Simulation summary

| compound | space group | theory | energy of formation [eV/atom] |
|---|---|---|---|
| Y$_2$CoB$_6$ (yttrium cobalt boride) | Pbam, orthorhombic | DFT (r2SCAN) | -0.6 |